Computed values

hexagonal potassium peroxide (P63/mmc) was studied in GLLB-SC (remark: doubtful), where its hole mass (harmonic mean over directions) equals 3.965 m_e.
Within vdW-DF-C09, rock salt barium selenide (Fm-3m) is found to have a hole mass (harmonic mean over directions) of 0.446 m_e.
antifluorite Rb2Se (Fm-3m) was studied in DFT (PBE) (remark: doubtful), where its hole mass (harmonic mean over directions) equals 2.607 m_e.
GeSi9 (I-4) (on the lattice of SnSi9) was studied in DFT (r2SCAN), where its hole mass (harmonic mean over directions) equals 0.203 m_e.
B2AsSb (R3m) (at 2 GPa) was studied in DFT (PBE), where its hole mass (harmonic mean over directions) equals 0.232 m_e.
hexagonal LiBaAs (P-6m2) (at 1.5 GPa) was studied in DFT (PBEsol), where its hole mass (harmonic mean over directions) equals 0.124 m_e.
Within DFT (r2SCAN), SnSi2C3 (Cm) (-1.5% biaxial strain in the (001) plane) is found to have a hole mass (harmonic mean over directions) of 0.451 m_e.
tetragonal ScAl2N3 (I-4m2) (fixed GaAl2N3 cell) was studied in DFT (PBEsol), where its hole mass (harmonic mean over directions) equals 1.662 m_e.
orthorhombic Li2CdSiO4 (C2221) was studied in DFT (PBE) (remark: doubtful), where its hole mass (harmonic mean over directions) equals 2.735 m_e.
zinc blende cadmium telluride (under biaxial strain of -2.4% in the (001) plane) was studied in PBE+D3(BJ)+SOC, where its hole mass (harmonic mean over directions) equals 0.091 m_e. Experimentally, unstrained CdTe (F-43m) has a hole mass of 0.72 m_e.
Within DFT (LDA), rock salt strontium oxide (under biaxial strain of +2.25% in the (001) plane) is found to have a hole mass (harmonic mean over directions) of 0.795 m_e, an energy relative to the unstrained cell of 10.76 meV/atom and a mean in-plane stress, positive in tension of 4.574 GPa.
Within DFT (r2SCAN), orthorhombic SrCaHf2O6 (Cmmm) (remark: doubtful) is found to have a hole mass (harmonic mean over directions) of 1.306 m_e.
Within DFT (r2SCAN), tetragonal BeZnS2 (P-4m2) (+1% [100] uniaxial strain) is found to have a hole mass (harmonic mean over directions) of 0.462 m_e, an energy relative to the unstrained cell of 0.638 meV/atom and a uniaxial stress, positive in tension of 1.255 GPa.
Within DFT (PBE), La3TaO7 (Cmmm) (+1% biaxial strain in the (001) plane) (remark: doubtful) is found to have a hole mass (harmonic mean over directions) of 1.496 m_e.
periclase (magnesium oxide) was studied in revPBE+D3(BJ), where its hole mass (harmonic mean over directions) equals 0.861 m_e.
cubic RbAg3Br4 (Pm-3m) was studied in DFT (r2SCAN), where its hole mass (harmonic mean over directions) equals 0.704 m_e.
Within DFT (LDA), tetragonal YGaN2 (P-4m2) (under biaxial strain of -1% in the (001) plane) is found to have a hole mass (harmonic mean over directions) of 1.340 m_e.
Within DFT (LDA), tetragonal GaAl2P3 (I-4m2) (-0.8% [001] uniaxial strain) is found to have a hole mass (harmonic mean over directions) of 0.358 m_e, an energy relative to the unstrained cell of 0.354 meV/atom and a uniaxial stress, positive in tension of -0.696 GPa.
HfZrGeSiO8 (I-4) (-0.8% biaxial strain in the (001) plane) was studied in DFT (PBE), where its hole mass (harmonic mean over directions) equals 1.540 m_e, its energy relative to the unstrained cell equals 1.942 meV/atom and its mean in-plane stress, positive in tension equals -3.707 GPa.
Within DFT (r2SCAN), GeTi2O6 (C222) is found to have a hole mass (harmonic mean over directions) of 2.328 m_e.
Within DFT (r2SCAN), half-Heusler HfPtGe (F-43m) (+2.4% uniaxial strain along [001]) is found to have a hole mass (harmonic mean over directions) of 0.297 m_e, an energy relative to the unstrained cell of 4.388 meV/atom and a uniaxial stress, positive in tension of 3.058 GPa.
Within DFT (PBEsol), orthorhombic InGaAlP3 (Imm2) is found to have a hole mass (harmonic mean over directions) of 0.232 m_e, a shear modulus (Hill average) of 42.01 GPa, a Young's modulus (Hill average) of 107.0 GPa, a Poisson's ratio (Hill average) of 0.274 and a Vickers hardness (empirical estimate) of 6.343 GPa.
tetragonal TiSi3C4 (P-4m2) (under biaxial strain of -2% in the (001) plane) was studied in GFN1-xTB (tight binding), where its hole mass (harmonic mean over directions) equals 1.104 m_e, its energy relative to the unstrained cell equals 8.789 meV/atom and its mean in-plane stress, positive in tension equals -6.307 GPa.
Within DFT (PBEsol), CdBiS2I (C2/m) is found to have a hole mass (harmonic mean over directions) of 0.847 m_e.
T2-MgAl2C2 (P-3m1) (at 2 GPa) was studied in DFT (PBE), where its hole mass (harmonic mean over directions) equals 0.609 m_e.
Within DFT (PBEsol), ScIn2AlN4 (Cmmm) (remark: doubtful) is found to have a hole mass (harmonic mean over directions) of 0.591 m_e.
Within DFT (PBEsol), CaMoO4 (I41/amd) (remark: doubtful) is found to have a hole mass (harmonic mean over directions) of 8.699 m_e.
rock salt barium sulfide (+1% biaxial strain parallel to (001), zero out-of-plane strain) was studied in DFT (r2SCAN), where its hole mass (harmonic mean over directions) equals 0.636 m_e, its energy relative to the unstrained cell equals 2.083 meV/atom and its mean in-plane stress, positive in tension equals 1.105 GPa.
Within GLLB-SC, zinc blende gallium arsenide (F-43m) (-1.5% [001] uniaxial strain) is found to have a hole mass (harmonic mean over directions) of 0.093 m_e. Measurements on unstrained GaAs (F-43m) find a hole mass of 0.51 m_e (300 K).
Within PBEsol+D3, trigonal Tl2Al2SSe3 (P3m1) is found to have a hole mass (harmonic mean over directions) of 0.190 m_e.
Within SCAN, h-boron nitride (+0.8% [11-20] uniaxial strain) (remark: doubtful) is found to have a hole mass (harmonic mean over directions) of 0.974 m_e.
Within rSCAN, zinc blende cadmium selenide (-2.4% [001] uniaxial strain) is found to have a hole mass (harmonic mean over directions) of 0.216 m_e, an energy relative to the unstrained cell of 1.243 meV/atom and a uniaxial stress, positive in tension of -0.553 GPa. Measurements on unstrained CdSe (P63mc) find a hole mass of 0.6 m_e.